Within DFT (r2SCAN), ZnCuF<sub>4</sub> [#65] is found to have a conventional cell volume of 135.6 Å³, a number of atoms in the cell of 12 and a volume per atom of 11.30 Å³.

Within DFT (LDA), Al<sub>3</sub>Ta<sub>5</sub>C [#193] is found to have a cell volume (Z = 2) of 268.0 Å³ and a volume per atom of 14.89 Å³.